{"compound": "In3Sn2", "space_group": "R-3m", "method": "r2SCAN meta-GGA", "permittivity at 633 nm (ε1)": -42, "permittivity at 633 nm (ε2)": 21}